DFT results

crystal	symmetry	functional	remark	result
MgY2CrB	P4/mmm	HSE	-	unit-cell volume (Z = 1) 113.5 Å³; volume per atom 22.71 Å³
Cu₂GaAlO₄	No. 164	GGA-PBEsol	-	cell volume V 84.79 Å³; number of atoms in the cell 8; volume per atom 10.60 Å³
Cd₂SSe	No. 187	GGA-PBEsol	-	unit cell volume (4 atoms) 85.55 Å³
Mg₂CdZnO₄	No. 65	DFT-LDA	-	conventional cell volume (16 atoms) 162.6 Å³; volume per atom 10.16 Å³
Ti₂N₂S	No. 36	GGA-PBE	-	cell volume V 368.5 Å³; number of formula units Z 4; volume per atom 18.42 Å³
hexagonal vanadium disilicide	-	revPBE	-	unit-cell volume (Z = 3) 116.4 Å³; volume per atom 12.93 Å³
gamma-Ga	Cmcm	r²SCAN	-	conventional cell volume 730.0 Å³; number of atoms in the cell 40
In₃Al₃P₂As₄	No. 156	MS1	-	cell volume (12 atoms) 298.8 Å³
Ca₂ThI₆	No. 156	r2SCAN+rVV10	-	volume of the conventional unit cell 689.4 Å³; number of formula units Z 2
KTl₂TaO₄	No. 8	N12	-	unit cell volume (16 atoms) 347.3 Å³; volume per atom 21.71 Å³
La₄FeBi₂	No. 139	r2SCAN+rVV10	-	unit cell volume 438.2 Å³; number of atoms in the cell 14; volume per atom 31.30 Å³
Lu5Zr3Co16	P3m1	r²SCAN	-	cell volume (24 atoms) 346.3 Å³
silver orthovanadate (Ag₃VO₄)	No. 160	r²SCAN	-	unit cell volume (hexagonal axes) 355.9 Å³; number of formula units Z 3; volume per atom 14.83 Å³
TmNi₂P₂	No. 139	r²SCAN	-	volume of the conventional unit cell 135.5 Å³; number of atoms in the cell 10
Cd2ZnS3	I-4m2	GGA-PBEsol	-	conventional cell volume 273.8 Å³; number of atoms in the cell 12
In2Te2Se	Cc	r2SCAN+rVV10	-	conventional cell volume 678.8 Å³; number of formula units Z 4; volume per atom 33.94 Å³
Tm₅Mg₂S₈	No. 139	r²SCAN	-	volume of the conventional unit cell (30 atoms) 618.9 Å³; volume per atom 20.63 Å³
Mn₂CoIn	No. 216	r²SCAN	not the ground state	unit cell volume 235.0 Å³; number of atoms in the cell 16
BiSbS₃	No. 71	r²SCAN	-	conventional cell volume (20 atoms) 508.0 Å³; volume per atom 25.40 Å³
ReOF₂	No. 9	r²SCAN	-	cell volume (Z = 4) 214.7 Å³
La₂CCl	No. 166	MACE-MPA-0 (machine-learned potential)	-	cell volume (hexagonal axes) 284.3 Å³; number of formula units Z 3
Li₃UO₄	No. 139	GGA-PBEsol	-	unit-cell volume 165.3 Å³; number of atoms in the cell 16; volume per atom 10.33 Å³
Fe3Ni3Sb4	C2/m	r2SCAN+rVV10	-	volume of the unit cell 2640 Å³; number of atoms in the cell 160
NaNb₂Se₄	No. 58	r2SCAN+rVV10	-	conventional cell volume 317.0 Å³; number of atoms in the cell 14
Mo2GaN	P63/mmc	r²SCAN	-	unit cell volume (Z = 2) 101.3 Å³
KLi₂As	No. 59	r²SCAN	-	cell volume V (8 atoms) 186.1 Å³; volume per atom 23.26 Å³
NaAu₂Cl₃	No. 139	r²SCAN	doubtful	conventional cell volume (Z = 2) 298.5 Å³; volume per atom 24.87 Å³
Mg₅CdO₆	No. 164	r²SCAN	-	unit cell volume 119.0 Å³; number of formula units Z 1
In4GeS3	I4/mmm	PET-MAD-S 1.6 (machine-learned potential)	-	unit cell volume (Z = 2) 354.2 Å³
BaMnFeAs2	I-4m2	GGA-PBEsol	doubtful	volume of the unit cell 197.9 Å³; number of atoms in the cell 10
ScPd₆Pb₂	No. 189	PET-OMAD-S (machine-learned potential)	-	conventional cell volume 154.6 Å³; number of formula units Z 1; volume per atom 17.17 Å³
cadmium monosulfide (CdS)	No. 194	r²SCAN	-	unit cell volume 82.80 Å³; number of formula units Z 2; volume per atom 20.70 Å³